According to DFT (r2SCAN), Ca2Zn2Sn (Cmmm) has an energy above hull (E_hull) of 65 meV per atom, an E_coh of 2.54 eV per atom, a total density of states (TDOS) at E_F of 0.38 per eV per atom, a bare electronic specific heat coefficient γ of 4.45 mJ/(mol K²), a crystal density of 4.64 g/cm³ and a spin-orbit-corrected formation energy per atom of -0.465 eV per atom. At the DFT (r2SCAN) level, CrP (P-6m2) shows an energy above hull (E_hull) of 180 meV per atom, an E_coh of 3.83 eV per atom, a total density of states (TDOS) at E_F of 0.47 per eV per atom, a bare electronic specific heat coefficient γ of 2.20 mJ/(mol K²) and a crystal density of 5.70 g/cm³. In experiments on CrP (Pnma), the density is 5.49 g/cm³ (X-ray). According to r²SCAN+rVV10, YAlSe3 (Cmc2_1) has a 50 K vibrational entropy of 24.0 J/(mol K), a 100 K vibrational entropy of 66.0 J/(mol K), a 200 K vibrational entropy of 131.5 J/(mol K), a 298 K vibrational entropy of 176.0 J/(mol K), a 600 K vibrational entropy of 260.0 J/(mol K) and a 1000 K vibrational entropy of 323.0 J/(mol K). At the PBEsol+DMFT level, NbW (Fd-3m) (-3% uniaxial strain parallel to [001]) shows an electronic specific-heat coefficient γ of 3.160 mJ/(mol K²). According to PBEsol+DMFT, La2NiPdZn (Imm2) has an electronic specific-heat coefficient γ of 8.820 mJ/(mol K²). At the r²SCAN+rVV10 level, Tl4PbI6 (Pbam) shows a 50 K vibrational entropy of 211 J/(mol K), a 100 K vibrational entropy of 380 J/(mol K), a 200 K vibrational entropy of 564 J/(mol K), a 298 K vibrational entropy of 672 J/(mol K), a 600 K vibrational entropy of 864 J/(mol K) and a 1000 K vibrational entropy of 1004 J/(mol K). According to DFT (r2SCAN), V2MnGa (Immm) has an energy above hull (E_hull) of 41 meV per atom, an E_coh of 4.11 eV per atom, a total density of states (TDOS) at E_F of 0.89 per eV per atom, a bare electronic specific heat coefficient γ of 8.40 mJ/(mol K²) and a crystal density of 6.84 g/cm³. According to r²SCAN+rVV10, In4SnBi4 (I4/m) has an energy above hull (E_hull) of 131 meV per atom, an E_coh of 2.60 eV per atom, a total density of states (TDOS) at E_F of 0.56 per eV per atom, a bare electronic specific heat coefficient γ of 11.88 mJ/(mol K²), a crystal density of 9.09 g/cm³ and a spin-orbit-corrected formation energy per atom of 0.086 eV per atom. At the PBEsol+DMFT level, Ti5Co4Pt (P4/mmm) shows an electronic specific-heat coefficient γ of 45.10 mJ/(mol K²). At the PBEsol+DMFT level, PtTiGa (P6_3/mmc) shows an electronic specific-heat coefficient γ of 8.757 mJ/(mol K²). According to PBEsol+DMFT, Pd2AuBi4 (R-3m) (at p = 3 GPa) has an electronic specific-heat coefficient γ of 6.083 mJ/(mol K²). At the DFT (r2SCAN) level, HfTi2Mn (Immm) shows an energy above hull (E_hull) of 21 meV per atom, an E_coh of 4.80 eV per atom, a total density of states (TDOS) at E_F of 0.61 per eV per atom, a bare electronic specific heat coefficient γ of 5.72 mJ/(mol K²), a crystal density of 8.31 g/cm³ and a spin-orbit-corrected formation energy per atom of -0.063 eV per atom.